Computed values

Q: What does r2SCAN give for TaVSn in I4mm?
A: The average Bader charge of Ta is 0.14 e, the average Bader charge of V is 0.44 e and the average Bader charge of Sn is -0.58 e.

Task: estimate the r2SCAN result for Ti6ZnSn in No. 200.
Answer: average Bader charge of Ti 0.58 e, average Bader charge of Zn -1.63 e and average Bader charge of Sn -1.83 e

Q: What does r²SCAN+U give for NiTi(PO4)2 in No. 11?
A: The average Bader charge of Ni is 1.45 e, the average Bader charge of Ti is 2.45 e, the average Bader charge of P is 3.88 e and the average Bader charge of O is -1.46 e.

Q: What does r²SCAN+rVV10 give for C20H17ClN2O4 in No. 1?
A: The average Bader charge of C is 0.09 e, the average Bader charge of H is 0.11 e, the average Bader charge of O is -1.05 e, the average Bader charge of N is -1.34 e and the average Bader charge of Cl is 3.27 e.